DFT results

crystal & space group & theory & result \\
\hline
cubic mercury(II) telluride & F-43m & hybrid DFT (HSE06) & volume of the conventional unit cell 283.5 Å³; number of formula units Z 4; volume per atom 35.43 Å³ \\
Li2W3O9 & P-3m1 & PET-OMAD-S (machine-learned potential) & volume of the conventional unit cell (14 atoms) 171.2 Å³ \\
MgSbO(PO4) & P-1 & r²SCAN+U+rVV10 & volume of the conventional unit cell (Z = 2) 191.2 Å³; volume per atom 11.95 Å³ \\
GeC & Imm2 & GFN1-xTB (tight binding) & volume of the conventional unit cell 174.7 Å³; number of atoms in the cell 12; volume per atom 14.56 Å³ \\
Ba5Ac2Nb16O40 & P2/m & DFT (r2SCAN) & volume of the conventional unit cell (Z = 1) 868.1 Å³ \\
CaLa3Mg5 & I4_1/amd & DFT (r2SCAN) & volume of the conventional unit cell 2216 Å³; number of formula units Z 8 \\
FeCrN2 & I-42d & DFT (r2SCAN) & volume of the conventional unit cell 173.1 Å³; number of formula units Z 4 \\
Co2Al3Si & P4/nmm & DFT (r2SCAN) & volume of the conventional unit cell 170.3 Å³; number of formula units Z 2; volume per atom 14.19 Å³ \\
Mg15Hf48MnN16 & Fmm2 & DFT (r2SCAN) & volume of the conventional unit cell (320 atoms) 5654 Å³ \\
FeCoSi2 & P21 & DFT-PBEsol & volume of the conventional unit cell 86.31 Å³; number of atoms in the cell 8 \\
Ti2AuCuSi4 & P-4m2 & PET-MAD-S 1.6 (machine-learned potential) & volume of the conventional unit cell (Z = 1) 115.3 Å³ \\
Cs2CaSnH6 & P4mm & DFT (r2SCAN) & volume of the conventional unit cell (10 atoms) 212.1 Å³; volume per atom 21.21 Å³ \\